DFT results

Crystal; Symmetry; Functional; Narrowing of the bands at the Fermi level by G0W0 from r2SCAN [%]; Occupied bandwidth by G0W0 from r2SCAN [eV]; Quasiparticle weight Z at the Fermi level by G0W0 from r2SCAN
KSrNb2O6; P4/mmm; G0W0@r2SCAN; 9; 0.65; 0.636